Simulation summary

delafossite AgScO2 in R-3m, temperature: 300, grain: 20, mass of: Ag, mass: 23.0
functional: Boltzmann equation in r²SCAN, with Ag's mass set to 23
relative coherence contribution to the lattice thermal conductivity at room temperature (BTE, r2SCAN, one element's mass changed): 1 %
r2SCAN BTE 4ph share of heat-carrying phonon scattering at room temperature with mass substitution on one element: 19 %
mean free path above which phonons carry half of the heat at room temperature (Boltzmann transport equation, r²SCAN, altered mass for one element): 125.1 nm
κ<sub>l</sub>,avg (T = 300 K, grain size 20 nm, BTE/r2SCAN, mass of one species altered): 7.43 W/mK